According to r2SCAN+rVV10, cubic AlAs(100)/SiO2(001) [I-42d], fit 2 has a shortest film–substrate distance of 1.68 angstrom.
According to r2SCAN+rVV10, MgCu2-type YNi2(111)/hexagonal MoS2(0001) has a shortest film–substrate distance of 2.14 angstrom.
According to r2SCAN+rVV10, H-phase Ti2AlN(0001)/orthorhombic ZnCl2(110) has a shortest film–substrate distance of 2.46 angstrom and an interface dipole of -0.274 eV.
At the r2SCAN+rVV10 level, cubic PdCu3(100)/monoclinic YNbO4(010) shows a shortest film–substrate distance of 2.02 angstrom and an interface dipole of 0.72 eV.
At the r2SCAN+rVV10 level, hexagonal Ta2AlC(0001)/orthorhombic AlGaN2(010) [wurtzite (10-10)], fit 4 shows a shortest film–substrate distance of 2.18 angstrom and an interface dipole of 1.13 eV.
At the r2SCAN+rVV10 level, orthorhombic Zr3AlN(001)/tetragonal PbTiO3(100) shows a shortest film–substrate distance of 2.06 angstrom and an interface dipole of -0.07 eV.
At the r2SCAN+rVV10 level, cubic Laves phase YRh2(100)/tetragonal CaMoO4(001) shows a shortest film–substrate distance of 2.18 angstrom and an interface dipole of -0.0188 eV.
At the r2SCAN+rVV10 level, cubic YMg(100)/tetragonal ZnSnAs2(100) shows a shortest film–substrate distance of 2.58 angstrom and an interface dipole of -1.22 eV.